crystal, symmetry, functional, result
KRhO2, P-3m1, DFT (PBEsol), unit-cell volume 50.71 Å³; number of formula units Z 1
CaZr2Ir2, Fmmm, MS1, unit-cell volume 445.2 Å³; number of formula units Z 4
GeSb2Se2Te2, F222, PET-OMat-S (machine-learned potential), unit-cell volume 835.8 Å³; number of formula units Z 4
rhombohedral NbCuO3, R-3c, SevenNet-0 (machine-learned potential), "unit-cell volume (hexagonal axes, Z = 6) 343.8 Å³; volume per atom 11.46 Å³"
orthorhombic Pt3Cs2Se4, Fmmm, r²SCAN+rVV10, unit-cell volume 1026 Å³; number of atoms in the cell 36
monoclinic NbLa2KO6, C2/m, PET-OMat-S (machine-learned potential), unit-cell volume (Z = 4) 646.4 Å³; volume per atom 16.16 Å³
orthorhombic VZr2C3, Immm, PET-OMat-S (machine-learned potential), unit-cell volume (12 atoms) 140.6 Å³; volume per atom 11.71 Å³
orthorhombic CoMnP, Pnma, DFT (r2SCAN), unit-cell volume 135.6 Å³; number of formula units Z 4
tetragonal InAu9Ag2, P4/mmm, DFT (r2SCAN), unit-cell volume (12 atoms) 213.0 Å³
monoclinic Pb2SrBaTe4, P2/m, PET-MAD-S 1.6 (machine-learned potential), unit-cell volume 300.9 Å³; number of formula units Z 1
ilmenite-type SnCaO3, -, rigid-ion Morse (force field), unit-cell volume (hexagonal axes) 401.2 Å³; number of atoms in the cell 30
La2NiCu2, C2/m, DFT (r2SCAN), unit-cell volume (Z = 4) 438.0 Å³; volume per atom 21.90 Å³
monoclinic AcLi3AsP, C2/m, hybrid DFT (HSE06), unit-cell volume 469.9 Å³; number of atoms in the cell 24
orthorhombic PdNi2S4, Cmmm, hybrid DFT (HSE06), unit-cell volume 217.2 Å³; number of atoms in the cell 14
PtNiGeSi, Pm, DFT (PBEsol), unit-cell volume (Z = 2) 112.0 Å³
tetragonal Pt5ScGe, P4/mmm, DFT (r2SCAN), unit-cell volume 112.8 Å³; number of formula units Z 1
CoPt3Cu2, P3m1, DFT (PBEsol), unit-cell volume 79.94 Å³; number of atoms in the cell 6
rhombohedral AlScLa2O6, R-3, DFT (PBE), unit-cell volume (hexagonal axes) 369.5 Å³; number of formula units Z 3
zinc-blende ScN, -, PET-MAD-S 1.6 (machine-learned potential), unit-cell volume (Z = 4) 115.3 Å³; volume per atom 14.42 Å³
rhombohedral C4Cl3CoO4Ge, R3, r²SCAN+rVV10, unit-cell volume (hexagonal axes) 728.7 Å³; number of formula units Z 3
CaAgGe, P63/mmc, BEEF-vdW, unit-cell volume (6 atoms) 137.4 Å³
trigonal V8Li6NaB18F2, P3m1, DFT (r2SCAN), unit-cell volume 335.6 Å³; number of formula units Z 1
trigonal Cd2RuC6N6, P-31m, r²SCAN+rVV10, unit-cell volume (15 atoms) 228.3 Å³; volume per atom 15.22 Å³
monoclinic VBaKS4, P21/m, DFT (PBE), unit-cell volume 416.4 Å³; number of formula units Z 2; volume per atom 29.74 Å³